When intermetallic Fe$_{3}$PdNi$_{2}$ (C2/m) is calculated with EAM (force field), the unit cell volume is 144.1 Å³ and the number of atoms in the cell is 12. We ran SevenNet-l3i5 (machine-learned potential) on Ag$_{2}$B$_{2}$Se$_{3}$Te (C2) and found that its unit cell volume (16 atoms) is 329.6 Å³. We ran GFN1-xTB (tight binding) on InN (P63/mmc) and found that its unit cell volume (Z = 2) is 60.78 Å³. We ran r2SCAN+rVV10 on Br$_{3}$Mg$_{2}$PSn (P$\bar{3}$m1) and found that its volume of the conventional unit cell is 1753 Å³, its number of formula units Z is 10 and its volume per atom is 25.04 Å³. We ran r2SCAN on beta-FeB (Pnma) and found that its unit cell volume is 65.20 Å³ and its number of atoms in the cell is 8. We ran LDA on CaZr2Ir2 (Fmmm) and found that its cell volume V is 426.3 Å³, its number of atoms in the cell is 20 and its volume per atom is 21.32 Å³. When the silver cobalt iridium fluoride AgCoIrF$_{6}$ (P$\bar{3}$1c) is calculated with r2SCAN+U, the conventional cell volume is 258.3 Å³, the number of formula units Z is 2 and the volume per atom is 14.35 Å³. When bcc In is calculated with PBEsol, the cell volume V (2 atoms) is 51.51 Å³ and the volume per atom is 25.76 Å³. When Ti4MoN4 (I4/m) is calculated with r2SCAN, the unit-cell volume (Z = 2) is 187.0 Å³ and the volume per atom is 10.39 Å³. When epsilon-FeSi-type NiSi is calculated with SevenNet-l3i5 (machine-learned potential), the unit cell volume is 91.74 Å³ and the number of atoms in the cell is 8. When Cd$_{5}$Se$_{3}$Te$_{3}$Zn (Pm) is calculated with r2SCAN, the conventional cell volume (12 atoms) is 370.3 Å³. When Gd2MgCu2 (P4/mbm) is calculated with r2SCAN, the unit-cell volume is 220.4 Å³ and the number of formula units Z is 2. When the titanium nitride TiN is calculated with vdW-DF3-opt2, the volume of the conventional unit cell (8 atoms) is 75.28 Å³. We ran r2SCAN+SOC on intermetallic CdAg (I4$_{1}$/amd) and found that its volume of the conventional unit cell is 149.5 Å³ and its number of formula units Z is 4. When La2Ti2O7 (P21) is calculated with r2SCAN+D4, the conventional cell volume (Z = 4) is 555.7 Å³ and the volume per atom is 12.63 Å³. When CIn$_{2}$O (R$\bar{3}$m) is calculated with r2SCAN, the cell volume (hexagonal axes, 24 atoms) is 356.1 Å³ and the volume per atom is 14.84 Å³. We ran PET-OMat-S (machine-learned potential) on the manganese titanium aluminum sulfide Mn$_{2}$Ti$_{3}$AlS$_{8}$ (R$\bar{3}$m) and found that its volume of the conventional unit cell (hexagonal axes) is 796.1 Å³, its number of formula units Z is 3 and its volume per atom is 18.96 Å³. We ran r2SCAN+rVV10 on the rubidium nickel zinc antimonide RbNi$_{2}$Zn$_{4}$Sb$_{2}$ (I4/mmm) and found that its unit cell volume is 367.0 Å³ and its number of atoms in the cell is 18. When B2 AlPd (Pm$\bar{3}$m) is calculated with rev-vdW-DF2, the volume of the conventional unit cell (Z = 1) is 28.71 Å³. We ran r2SCAN on the mercury telluride HgTe (P4$_{2}$/mnm) and found that its conventional cell volume (Z = 4) is 300.8 Å³. When the molybdenum hydride Mo$_{9}$H$_{11}$ (R$\bar{3}$m) is calculated with r2SCAN, the cell volume (hexagonal axes, 60 atoms) is 492.6 Å³. When Ba4TiAs4 (P-43n) is calculated with HSEsol, the cell volume (72 atoms) is 2390 Å³ and the volume per atom is 33.20 Å³. We ran MACE-MPA-0 (machine-learned potential) on the palladium nickel germanide Pd$_{3}$NiGe$_{4}$ (Pm) and found that its volume of the conventional unit cell (8 atoms) is 126.4 Å³. We ran r2SCAN on cubic KNbO$_{3}$ and found that its cell volume V is 63.84 Å³ and its number of formula units Z is 1.